| compound | space group | case | theory | remark | surface energy γ [J m-2] |
|---|---|---|---|---|---|
| trigonal Sb4Te | P3m1 | (0001) slab | r2SCAN+rVV10 | - | 0.21 |
| Fr2TeS2 | Cmc21 | (110) surface, 12.8 Å film | HSE06 | - | 0.13 |
| MgLaYAl | F-43m | (110) surface, 5.3 Å film | r²SCAN | - | 1.02 |
| cubic TbMgCo4 | F-43m | (100) slab, terminated by a half-occupied layer of Mg, with 2 Co beneath | r²SCAN | - | 1.80 |
| TcFeAl2 | Fm-3m | (331) surface | r²SCAN | - | 2.07 |
| tetragonal Hf3GeO8 | I-42m | (111) slab | r²SCAN | - | 1.58 |
| orthorhombic Ac2GeO5 | Pnma | (101) slab | r²SCAN | - | 0.94 |
| tetragonal Hf5Te4 | I4/m | (110) slab, 15.0 Å thick layer | PBEsol | - | 0.64 |
| hexagonal HfMo2N3 | P6_322 | (10-10) slab, 8.7 Å thick layer | PBEsol | - | 2.59 |
| tetragonal ZnB2O4 | I-4 | (112) slab | r²SCAN | - | 1.25 |
| rhombohedral ThB2C | R-3m | (0001) slab | r²SCAN | - | 2.01 |
| monoclinic Ti8TaW11N20 | Pm | (001) slab | r²SCAN | - | 2.59 |
| tetragonal Cd3BeTe4 | I-42m | (110) slab | r2SCAN+rVV10 | - | 0.41 |
| Mn3Ni2Zn | C2/m | (101) surface | r²SCAN | - | 1.82 |
| orthorhombic WPd3 | Pmmn | (100) slab, 4.5 Å thick layer | SevenNet-0 (machine-learned potential) | - | 1.98 |
| tetragonal Nb3P | P4_2/n | (001) slab | r²SCAN | - | 2.43 |
| rhombohedral Mg3Ni3Al2 | R-3m | (01-11) slab, without spin polarization | r²SCAN | - | 1.53 |
| monoclinic TlGaSe2 | C2/c | (112) slab | r2SCAN+rVV10 | perhaps lowered by a distortion | 0.38 |
| tetragonal Y2InSn2 | P4/mbm | (100) slab, 15.4 Å thick layer | r2SCAN+D3(BJ)-ATM | - | 0.92 |
| Ag2Ge2Sb2Se5S | Pc | (001) surface | r²SCAN | perhaps lowered by a distortion | 0.21 |
| tetragonal TiNbTc | I4mm | (110) slab | r²SCAN | - | 2.45 |
| tetragonal TiSnO3 | I4/m | (100) slab | r²SCAN | - | 0.29 |
| Sn15SiS32 | R-3m | (10-11) surface | r²SCAN | - | 0.39 |
| rhombohedral Fe8Al3 | R-3m | (10-11) slab, 3.4 Å thick layer | SevenNet-l3i5 (machine-learned potential) | - | 2.48 |